Simulation summary

Ge, doped with 10^20.5 cm⁻³ Ga, grown at 900 °C / r²SCAN (remark: an upper limit) / log10 of the compensating charge concentration in cm⁻³: 12